Q: What does PBEsol+DMFT at 600 K with a fixed double counting, paramagnetic give for NiIr2 (Immm)?
A: The DMFT spectral gap in the paramagnetic state is 0.0 eV, the m*/m_band (DMFT) is 1.20, the DMFT Sommerfeld coefficient Cel/T per formula unit is 8.1 mJ/(mol K²), the largest single-axis instantaneous local moment from dynamical mean-field theory is 1.04 Bohr magnetons and the DMFT long-time local moment along one axis in the paramagnetic state, maximum over sites is 0.10 Bohr magnetons.

Task: estimate the r2SCAN+rVV10 result for Te-Sb-As glass (32 at.% Sb and 13 at.% As, balance Te) (remark: a learned potential made the glass).
Answer: harmonic phonon specific heat at 500 K 0.208 kJ/(kg K) and harmonic phonon specific heat at 600 K 0.208 kJ/(kg K)

Task: estimate the r2SCAN result for Ni₁₄Y₃Ca (No. 160).
Answer: Fermi-level density of states 0.76 per eV per atom

Q: What does r2SCAN give for Ni₈N (No. 225)?
A: The E_f is 0.08 eV atom⁻¹.

Q: What does r2SCAN give for Ba and Fe on each other's sites in Fe₂BaP₂ (No. 139) (charge: 0) (remark: ends as another defect, in which an exchanged atom lies far from the site that it was given)?
A: The formation energy of a pair of neighbouring anti-site defects is 5.98 eV.

Task: estimate the r2SCAN result for Rh₅Ta₄Sb₅ (No. 82) (at a temperature of 600 K).
Answer: median mean free path of heat-carrying phonons 60 nm, median group velocity of heat-carrying phonons 2.4 km/s and median phonon lifetime (heat-carrying modes) 21 ps

Q: What does r2SCAN give for PtPd₂ZnO₆ (No. 65)?
A: The solar absorptance of an opaque sample is 56 %, the light transmittance τv of a 10 nm layer is 29 %, the width of the hyperbolic region is 0.00 eV and the average interband dielectric loss factor ε″ over the 800–2500 nm band is 9.7.

Task: estimate the r2SCAN+rVV10 result for a Ru(0001) coating on Al₂O₃(01−12) (corundum structure) (remark: this method failed a lab check: a work of adhesion's change between two substrates).
Answer: work of separation 1.61 J/m², adhesion work (no more than twice the surface energy of the metal) 1.61 J/m² and contact angle 120 °